We ran MACE-MPA-0 (machine-learned potential) on Fe4PdZr in F-43m and found that its volume of the unit cell (24 atoms) is 335.4 Å³.
When BiClSe in Pnma is calculated with r²SCAN+rVV10, the unit cell volume is 318.8 Å³, the number of formula units Z is 4 and the volume per atom is 26.57 Å³.